Calculated properties

## ZnPo [F-43m]
r2SCAN results
volume of the unit cell: 253.1 Å³
number of atoms in the cell: 8

## Cd₂SSe [#31]
PET-OMAD-S (machine-learned potential) results
volume of the unit cell (8 atoms): 211.0 Å³

## lutetium indium oxide LuInO₃ [#194]
PBE+D3 results
volume of the unit cell: 142.0 Å³
number of atoms in the cell: 10

## La4Bi3 [I-43d]
PBEsol results
volume of the unit cell (28 atoms): 921.0 Å³
volume per atom: 32.89 Å³